Computed values

At the PET-OMAD-S (machine-learned potential) level, Cu3 Pt1 (space group Pm-3m, no. 221) shows a mean linear thermal expansion coefficient at 300 K of 13.62 10⁻⁶/K, a mean Grüneisen parameter at 300 K of 2.360, a heat capacity at constant pressure at 300 K of 97.60 J/(mol K) and an entropy at 298.15 K of 139.76 J/(mol K).

As measured, CaS (Fm-3m) has a linear thermal expansion coefficient of 17 10⁻⁶/K (rock salt, 298 K), a heat capacity of 47.4 J/(mol K) (single crystal, 298 K) and a standard entropy of 13.5 cal/(mol K) (crystalline solid, 298.15 K, low-temperature calorimetry). According to DFT (PBE), rock-salt CaS (space group Fm-3m) has a mean linear thermal expansion coefficient at 300 K of 14.51 10⁻⁶/K, a mean Grüneisen parameter at 300 K of 1.508, a heat capacity at constant pressure at 300 K of 47.18 J/(mol K) and an entropy at 298.15 K of 57.48 J/(mol K).

According to a learned potential, quasi-harmonic to first order, at constant pressure, on a structure that the potential relaxed and DFT didn't, Cr1 Li1 Ni2 O4 (space group Cmmm, no. 65) has a heat capacity at constant pressure at 300 K by a learned potential of 156.0 J/(mol K).

According to a learned potential, harmonic, on a structure that the potential relaxed and DFT didn't, Ba1 Ge1 N1 Ni1 (space group P4/nmm, no. 129) (element: N) has a ratio of the lowest phonon gap's upper edge to its lower (1 if there is no gap) by a learned potential of 1.84, a zero-point energy by a learned potential of 38.4 meV per atom, a vibrational entropy at 298 K by a learned potential of 127.2 J/(mol K), a mean frequency of N's vibrations by a learned potential of 374 cm⁻¹ and a root-mean-square displacement of N along one axis at 298 K by a learned potential of 0.101 Å.